[GGA-PBE] Ge2 Hf1 O6 Sn1 [No. 123]: cell volume V (Z = 1) = 135.4 Å³, volume per atom = 13.54 Å³
[EAM (force field)] Co3Ag2Cu [C2/m]: volume of the conventional unit cell = 162.2 Å³, number of atoms in the cell = 12, volume per atom = 13.52 Å³
[r²SCAN-L] ordered Mg0.75Cd0.25S [No. 65]: cell volume V (16 atoms) = 290.1 Å³
[DFT-LDA] Al1 Ni1 Y1 [No. 189]: unit cell volume (9 atoms) = 153.3 Å³